Formula & Symmetry & Method & Energy separation between the two highest valence bands [eV] \\
\hline
HgZrSe2 & R-3m & r2SCAN+rVV10 & 0.17 \\
triclinic C2H6N8O5 & P-1 & r2SCAN+rVV10 & 0.01 \\
triclinic Ba1 Bi6 O20 P4 & P-1 & DFT (r2SCAN) & 0.00 \\
C5H7BrO2 & P212121 & r2SCAN+rVV10 & 0.00 \\
MgInAlSe4 & I-4 & r2SCAN+rVV10 & 0.00 \\
tetragonal Ca1 Cu2 S4 Sn1 & I-42m & DFT (r2SCAN) & 0.08 \\
triclinic Br2 O15 S4 & P1 & r2SCAN+rVV10 & 0.18 \\
monoclinic B2 Ba2 Pb1 S6 & C2/m & r2SCAN+rVV10 & 0.82 \\
monoclinic potassium pyrosulfate (K2S2O7) & C2/c & DFT (r2SCAN) & 0.00 \\
Cu2SiSeS2 & Imm2 & DFT (r2SCAN) & 0.37 \\
monoclinic Al2 H2 K2 O3 & C2/m & DFT (r2SCAN) & 0.32 \\
C8H6BrIN2O3 & P-1 & r2SCAN+rVV10 & 0.03 \\
triclinic C11H11NO3S & P-1 & r2SCAN+rVV10 & 0.30 \\
Rb3Dy2HoO6 & C2/m & DFT (r2SCAN) & 0.00 \\
trigonal Cl2 Fr3 I1 & P-3m1 & r2SCAN+rVV10 & 0.00 \\
monoclinic Br4 Cs1 Li1 Pb1 & P2_1/m & r2SCAN+rVV10 & 0.02 \\
KLiPbF4 & P21/m & DFT (r2SCAN) & 0.00 \\
orthorhombic Ag2 Al1 Bi1 Se4 & Pmn2_1 & r2SCAN+rVV10 & 0.00 \\
cubic Ba1 Ca1 Sn1 Zn1 & F-43m & DFT (r2SCAN) & 0.90 \\
rhombohedral thallium chlorate (TlClO3) & R3m & DFT (r2SCAN) & 0.29 \\
NaLi2AsO4 & Pmn21 & DFT (r2SCAN) & 0.00 \\
trigonal Cd1 Cl6 Rh1 Tl1 & P312 & r2SCAN+rVV10 & 0.11 \\
monoclinic Ag2 Ce1 Rb2 Se4 & C2/m & r2SCAN+rVV10 & 0.37 \\
orthorhombic As2 Ge1 K2 & Ibam & r2SCAN+rVV10 & 0.41 \\